Within DFT-PBEsol, CdPbTe$_2$ (P3m1) is found to have a unit cell volume of 160.4 Å³ and a number of atoms in the cell of 4.
AlFe$_3$Er$_2$ (R$\bar{3}$m) was studied in DFT-r2SCAN, where its cell volume (hexagonal axes) equals 303.3 Å³ and its number of formula units Z equals 3.
Sn3SeTe2 (C2/m) was studied in DFT-HSE06, where its conventional cell volume (Z = 2) equals 363.3 Å³.
Within MACE-MPA-0 (machine-learned potential), AgTi (Pmma) is found to have a cell volume of 69.19 Å³ and a number of formula units Z of 2.
GeSi3 (P-4m2) was studied in DFT-r2SCAN, where its volume of the unit cell equals 82.75 Å³, its number of formula units Z equals 1 and its volume per atom equals 20.69 Å³.
Within DFT-r2SCAN, Ru$_4$ZrSc$_5$ (P4/mmm) is found to have a unit cell volume (Z = 1) of 179.2 Å³.
Cd$_3$S$_2$Se (P2/m) was studied in PET-OMat-S (machine-learned potential), where its conventional cell volume (Z = 2) equals 261.8 Å³ and its volume per atom equals 21.82 Å³.
Ag3PSe4 (Pmn21) was studied in DFT-HSE06, where its cell volume (16 atoms) equals 404.8 Å³.
Within r2SCAN+D4, filled skutterudite Ru$_4$LaSb$_{12}$ is found to have a conventional cell volume (34 atoms) of 805.5 Å³.
Within DFT-r2SCAN, Fe$_2$RuSr$_3$O$_9$ (P4/mmm) (remark: doubtful) is found to have a unit-cell volume (Z = 1) of 175.9 Å³.
ilmenite-type SnCaO$_3$ was studied in r2SCAN+D3(BJ), where its unit-cell volume (hexagonal axes) equals 397.2 Å³ and its number of atoms in the cell equals 30.
Within DFT-r2SCAN, AlTlO$_2$ (R32) is found to have a cell volume V (hexagonal axes, Z = 6) of 356.4 Å³.
Within DFT-r2SCAN, tetragonal Lu$_2$Ge$_2$O$_7$ is found to have a unit-cell volume of 553.5 Å³ and a number of formula units Z of 4.
Within PET-OMAD-S (machine-learned potential), In$_2$Cd (Fm$\bar{3}$m) is found to have a unit cell volume (Z = 4) of 318.5 Å³ and a volume per atom of 26.55 Å³.
MoHgLiO$_4$ (P$\bar{1}$) was studied in DFT-r2SCAN, where its unit cell volume (Z = 2) equals 223.9 Å³.
MgCN2 (I-42d) was studied in DFT-r2SCAN, where its unit-cell volume (Z = 8) equals 441.3 Å³.
CdCu$_2$GeTe$_4$ (Ama2) was studied in MACE-MPA-0 (machine-learned potential), where its volume of the conventional unit cell (32 atoms) equals 964.2 Å³.
Within PET-OMat-S (machine-learned potential), Mg$_2$Si (Fm$\bar{3}$m) is found to have a cell volume V (Z = 4) of 258.0 Å³.
Within rev-vdW-DF2, HfGeS (P4/nmm) is found to have a conventional cell volume of 105.2 Å³, a number of atoms in the cell of 6 and a volume per atom of 17.54 Å³.
Within DFT-r2SCAN, Cu$_{15}$O$_{20}$As$_2$ (P$\bar{1}$) is found to have a volume of the unit cell of 384.8 Å³, a number of formula units Z of 1 and a volume per atom of 10.40 Å³.
Within DFT-r2SCAN, BiNiScO (P4/nmm) is found to have a unit cell volume of 137.5 Å³ and a number of atoms in the cell of 8.
SnPdF$_6$ (R$\bar{3}$) was studied in DFT-r2SCAN (remark: doubtful: two programs disagree under PBEsol), where its cell volume V (hexagonal axes) equals 351.1 Å³ and its number of atoms in the cell equals 24.
Y4ScIn5 (P4/mmm) was studied in DFT-r2SCAN, where its volume of the conventional unit cell (10 atoms) equals 256.2 Å³.
Within DFT-r2SCAN, Mo$_5$W$_2$Ta (I4/mmm) is found to have a unit cell volume of 254.8 Å³ and a number of formula units Z of 2.
Within vdW-DF-cx, GeSb$_4$Se$_7$ (C2/m) is found to have a unit cell volume of 633.6 Å³ and a number of formula units Z of 2.
Zr$_2$HgLiTe$_4$ (P$\bar{3}$m1) was studied in DFT-r2SCAN, where its volume of the unit cell (8 atoms) equals 237.0 Å³.
Within PET-MAD-S 1.6 (machine-learned potential), Mg2SSe (R-3m) is found to have a cell volume V (hexagonal axes, 24 atoms) of 457.7 Å³.
Within DFT-r2SCAN, Al$_2$CaSe$_4$ (I422) is found to have a cell volume (14 atoms) of 355.3 Å³.
Within r2SCAN+D3(BJ), Sb$_2$S$_3$ (P$\bar{1}$) is found to have a unit cell volume of 562.0 Å³ and a number of atoms in the cell of 20.
Mg2AsSb3 (Cmc21) was studied in DFT-r2SCAN, where its unit cell volume (24 atoms) equals 781.0 Å³.
InBN$_2$ (P3m1) was studied in PW91, where its unit-cell volume equals 43.51 Å³ and its number of atoms in the cell equals 4.
SnAl$_2$BeAs$_4$ (I$\bar{4}$2m) was studied in r2SCAN+rVV10, where its unit cell volume (16 atoms) equals 357.9 Å³ and its volume per atom equals 22.37 Å³.